Simulation summary

rhombohedral La₂Pd₆SnB (lanthanum palladium tin boride) [#166] was studied in r2SCAN, where its formation energy per atom equals -0.75 eV/atom.
monoclinic Ge₂NiO₅ [#14] was studied in r²SCAN+U, where its formation energy per atom equals -1.68 eV/atom.
orthorhombic Sr₃IrZn₂ intermetallic [#62] was studied in r2SCAN, where its formation energy per atom equals -0.31 eV/atom.
Within r²SCAN+rVV10, beta-O₄SiSr₂ is found to have a formation energy per atom of -3.36 eV/atom. In the lab, it shows a formation enthalpy of -2329 kJ/mol (monoclinic).